Simulation summary

r2SCAN+rVV10 predicts that C21H14BrClN2 [P-1, #2] has a valence-band separation Ev1 − Ev2 of 0.00 eV.
r2SCAN predicts that Na3Al2(PO4)2F3 [Cmc21] has a valence-band separation Ev1 − Ev2 of 0.27 eV.
r2SCAN+rVV10 gives CsCl4F [C2/m, #12] a valence-band separation Ev1 − Ev2 of 0.02 eV.
r2SCAN+rVV10 gives Rb2TeI2Br4 [I4/mmm, #139] a valence-band separation Ev1 − Ev2 of 0.77 eV.